Q: What does r2SCAN+U give for K2FeAs2O8 in #147?
A: The d_NN(As–O) is 1.67 Å, the d_NN(Fe–O) is 1.94 Å and the d_NN(K–O) is 2.64 Å.

Q: What does r²SCAN give for Ni4Sr3Li3N4 in #71?
A: The modulus of elasticity in shear is 37.2 GPa, the E-modulus is 95.9 GPa, the transverse contraction ratio is 0.29, the ρ_calc is 4.08 g/cm^3, the bulk modulus −V(∂P/∂V) is 64.1 GPa and the universal anisotropy index A^U is 3.9.